{"formula": "tetragonal WRh₃", "sg": "I4/mmm", "xc": "PBEsol", "unit cell volume (16 atoms) [Å³]": 222.6}
{"formula": "Rb3Ac2PaS6", "sg": "C2/m", "xc": "r2SCAN+rVV10", "unit cell volume (Z = 2) [Å³]": 739.9}
{"formula": "monoclinic RuTlOCl₄", "sg": "C2/m", "xc": "r2SCAN+rVV10", "unit cell volume [Å³]": 293.0, "number of atoms in the cell": 14}
{"formula": "Ti", "sg": "Pm-3n", "xc": "TM", "remark": "doubtful", "unit cell volume [Å³]": 139.1, "number of atoms in the cell": 8}
{"formula": "perovskite manganese metastannate", "sg": "Pnma", "xc": "r2SCAN+U", "unit cell volume (Z = 4) [Å³]": 229.8}
{"formula": "trigonal Ga₂AlP₃", "sg": "P3m1", "xc": "PET-OMat-S+D3(BJ) (machine-learned potential)", "unit cell volume [Å³]": 242.7, "number of atoms in the cell": 12}
{"formula": "Ba2LuWO6", "sg": "I4/mmm", "xc": "SevenNet-0 (machine-learned potential)", "unit cell volume [Å³]": 299.2, "number of formula units Z": 2}
{"formula": "monoclinic Sc₂GeO₅", "sg": "C2/c", "xc": "r²SCAN", "unit cell volume [Å³]": 1218, "number of formula units Z": 12}
{"formula": "trigonal ordered Ba₁.₅Sr₀.₅SnO₃", "sg": "P-3m1", "xc": "r²SCAN", "unit cell volume (12 atoms) [Å³]": 240.6}
{"formula": "tetragonal NaBiS₂ (sodium bismuth sulfide)", "sg": "P4/mmm", "xc": "PBE+D3(BJ)", "unit cell volume [Å³]": 89.34, "number of atoms in the cell": 4}
{"formula": "rhombohedral Al₅NP₃As", "sg": "R3m", "xc": "LDA", "unit cell volume (hexagonal axes) [Å³]": 549.8, "number of formula units Z": 3}
{"formula": "orthorhombic ScOCl (scandium oxychloride)", "sg": "Pmmn", "xc": "r2SCAN+D3(BJ)", "unit cell volume [Å³]": 110.4, "number of formula units Z": 2, "volume per atom [Å³]": 18.40}
{"formula": "tetragonal WTeMo₂O₁₂", "sg": "P4", "xc": "PBEsol", "unit cell volume (16 atoms) [Å³]": 211.4}
{"formula": "PdSn", "sg": "P63/mmc", "xc": "HSE06", "unit cell volume (4 atoms) [Å³]": 80.14}
{"formula": "orthorhombic Y₂FeB₁₀", "sg": "Pbam", "xc": "r²SCAN", "unit cell volume [Å³]": 255.3, "number of atoms in the cell": 26, "volume per atom [Å³]": 9.820}
{"formula": "orthorhombic La₃In₂", "sg": "Immm", "xc": "PBEsol", "unit cell volume [Å³]": 305.0, "number of formula units Z": 2}
{"formula": "BaSr2In3Sn3H3", "sg": "R3", "xc": "LDA", "unit cell volume (hexagonal axes, Z = 3) [Å³]": 843.6}
{"formula": "Ta5Al", "sg": "C2/m", "xc": "PBEsol", "unit cell volume (Z = 2) [Å³]": 209.0}
{"formula": "monoclinic Y₈IrCu₂", "sg": "C2/m", "xc": "r²SCAN", "unit cell volume (22 atoms) [Å³]": 568.7}
{"formula": "tetragonal Ba₆Hf₄O₁₃", "sg": "P4/mmm", "xc": "r²SCAN", "unit cell volume (23 atoms) [Å³]": 379.5}
{"formula": "orthorhombic Ti₃C", "sg": "Immm", "xc": "PBEsol", "unit cell volume (8 atoms) [Å³]": 113.7}
{"formula": "rhombohedral V₂GaC", "sg": "R3m", "xc": "SevenNet-l3i5 (machine-learned potential)", "unit cell volume (hexagonal axes, 12 atoms) [Å³]": 144.0}
{"formula": "trigonal Al₆PAs₂Sb₃", "sg": "P3m1", "xc": "PBEsol", "unit cell volume [Å³]": 306.9, "number of formula units Z": 1}
{"formula": "1T-platinum diselenide", "sg": "P-3m1", "xc": "rev-vdW-DF2", "unit cell volume [Å³]": 63.29, "number of atoms in the cell": 3, "volume per atom [Å³]": 21.10}